DFT results

Crystal  Space group  Functional  Result
CaMg2As2  P-3m1  MACE-MPA-0 (machine-learned potential)  cell volume V 118.8 Å³; number of atoms in the cell 5; volume per atom 23.76 Å³
AlGaTe3  P21/m  r2SCAN+rVV10  cell volume V 320.0 Å³; number of atoms in the cell 10
La2Ir2Ga  Immm  r2SCAN  cell volume V (Z = 2) 222.3 Å³
BaZrO3  Imma  r2SCAN+rVV10  cell volume V (20 atoms) 294.8 Å³